DFT results

strontium copper magnesium oxide (Sr7Cu16MgO24) (Cm) by r2SCAN+U -> cell volume V (Z = 2) 1242 Å³
SrAuLiSi2 (I-4m2) by TM -> conventional cell volume (10 atoms) 188.8 Å³
RbNaSiF6 (F-43m) by r²SCAN -> cell volume (Z = 4) 523.1 Å³
sodium rhodium telluride (NaRhTe2) (R-3m) by PBEsol -> cell volume V (hexagonal axes) 299.0 Å³, number of atoms in the cell 12, volume per atom 24.92 Å³
Ga3AlP2Sb2 (P3m1) by MS-PBEl -> unit cell volume 198.3 Å³, number of formula units Z 1
potassium barium tungsten oxide (K7BaW8O24) (Pm-3m) by r²SCAN -> cell volume (40 atoms) 488.8 Å³
Cs2PdI4Cl (Amm2) by r2SCAN+rVV10 -> unit cell volume 645.1 Å³, number of formula units Z 2, volume per atom 40.32 Å³
TaMoSe2Te2 (P3m1) by rev-vdW-DF2 -> volume of the conventional unit cell (Z = 1) 142.5 Å³